Computed values

| Crystal | Case | Theory | Remark | Antiferromagnetic ordering temperature T_N by HSE06 total-energy mapping [K] | measured |
|---|---|---|---|---|---|
| hollandite-type manganese dioxide | transition: Néel | HSE06 fit to orders, Monte Carlo | from a model that lacks a coupling along its rows | 68 | Néel temperature 24.5 K (α, bulk) |